formula	space group	theory	remark	result
magnesium-doped InSe with a dopant concentration of 10^17.5 cm⁻³, grown at 600 °C and anion share 1	-	r2SCAN	-	log₁₀(p/cm⁻³) 17.34; acceptor transition level relative to the VBM 0.0612 eV; solute supersaturation Δμ 0.472 eV
KGe2N3	Cmc21	a calculation of effective masses (r2SCAN on HSE06's structure, without spin-orbit coupling)	-	minimum eigenvalue of the hole effective-mass tensor 0.71 mₑ; largest principal effective mass of holes 5.03 mₑ; separation ΔE between the top valence band and the next lower band at the hole band edge 0.51 eV; closest approach in energy of the next band to the lowest conduction band in the vicinity of the CBM 1.71 eV; minimum splitting between the top two valence bands near the VBM 0.34 eV
Hf2O(PO4)2	Cmce	DFT-r2SCAN	without LO-TO splitting	highest-frequency Γ mode without LO–TO splitting 1301 cm⁻¹
MnRuSi	P-62m	DFT-r2SCAN	-	theoretical density 7.58 g/cm³; formation energy with respect to competing phases -34 meV/atom; atomization energy per atom 5.29 eV/atom; electronic density of states at the Fermi level N(EF) 0.27 per eV per atom